DFT results

compound & symmetry & theory & δ$_{IS}$(⁵⁷Fe) [mm/s] \\
\hline
Y$_{2}$FeCrO$_{6}$ & P2$_{1}$/c & r2SCAN, calibrated & 0.50 \\